DFT results

Crystal, Space group, Functional, Result
CrAl3, C2/m, r2SCAN, unit-cell volume 473.6 Å³; number of formula units Z 8
orthorhombic Ag₂CdGeSe₄, Aem2, PBEsol, unit cell volume (32 atoms) 824.0 Å³
orthorhombic TiSi, Cmmm, AM05, cell volume V (Z = 2) 56.47 Å³
rhombohedral SrPtBr₆, R-3, PET-OMat-S (machine-learned potential), conventional cell volume (hexagonal axes) 772.1 Å³; number of atoms in the cell 24
Cs4Li4PoTe3, I4mm, PET-MAD-S 1.6 (machine-learned potential), unit cell volume (24 atoms) 857.4 Å³; volume per atom 35.73 Å³
marcasite-type RuSb₂, Pnnm, revPBE+D3, conventional cell volume (Z = 2) 124.3 Å³
BaFe2PdO5, Pmma, r2SCAN+U, cell volume 283.9 Å³; number of formula units Z 2
tetragonal KCr₂P₂, I4/mmm, r2SCAN+rVV10, unit cell volume (Z = 2) 206.9 Å³; volume per atom 20.69 Å³
tetragonal VRuCoIn, P4mm, mBEEF, unit-cell volume (4 atoms) 57.16 Å³
orthorhombic Hg₃SeTe₂, C222₁, Stillinger-Weber (force field), unit cell volume 762.2 Å³; number of atoms in the cell 24
BaAlGeH, P3m1, BLYP, unit cell volume 93.35 Å³; number of formula units Z 1
Fe2P-type Pt2Ge, P-62m, r2SCAN, conventional cell volume 139.4 Å³; number of formula units Z 3; volume per atom 15.49 Å³
tetragonal Na₂AlF₅, P4/mmm, PBEsol, cell volume (8 atoms) 107.7 Å³
NaSnP, P63mc, PET-OMAD-S (machine-learned potential), volume of the conventional unit cell 149.9 Å³; number of atoms in the cell 6
trigonal TiSSe, P-3m1, rev-vdW-DF2, unit-cell volume 119.9 Å³; number of formula units Z 2
Sc2In2As3N, I4/mmm, MACE-MPA-0 (machine-learned potential), cell volume V 319.7 Å³; number of formula units Z 2
orthorhombic Ta₄ReWMnFe, Pmm2, PBEsol, cell volume V (24 atoms) 362.7 Å³; volume per atom 15.11 Å³
Sr4HfTi3O12, I41/a, HSE06, volume of the conventional unit cell 1965 Å³; number of formula units Z 8
cubic ZrCo₄Zn, F-43m, r2SCAN, unit cell volume (Z = 4) 311.5 Å³
trigonal RuIrAgCu, P3m1, PBE, unit cell volume (Z = 1) 58.48 Å³
cubic In₃W, Fm-3m, PET-OMat-S (machine-learned potential), cell volume (Z = 4) 349.2 Å³
tetragonal Li₂CuBiS₄, I-42m, MACE-MPA-0 (machine-learned potential), unit-cell volume 347.7 Å³; number of atoms in the cell 16; volume per atom 21.73 Å³
orthorhombic K₂AuBi, Cmcm, PET-OMAD-S (machine-learned potential), volume of the unit cell 547.1 Å³; number of atoms in the cell 16
tetragonal InGe₂NbO₆, P4/mmm, SevenNet-0 (machine-learned potential), cell volume (Z = 1) 138.0 Å³